Crystal	Space group	Theory	Result
Sc2Hf2Hg2InB8	P3m1	r2SCAN	net magnetisation per formula unit 0.00 μ_B
C6 Ca1 Li2 P1	P3m1	PBE	magnetic moment 0.00 μB/formula unit